Formula  Space group  Method  Pekar factor 1/ε_∞ − 1/ε_0 for hot-carrier cooling
Li2ZnSe2  R3m  DFT (r2SCAN)  0.0805
pyrite-type zinc diselenide  Pa-3  r2SCAN+rVV10  0.0463